Simulation summary

| Compound | Symmetry | Theory | Volume of the unit cell (20 atoms) [Å³] |
|---|---|---|---|
| Ra3NpO6 | C2/m | DFT (r2SCAN) | 391.0 |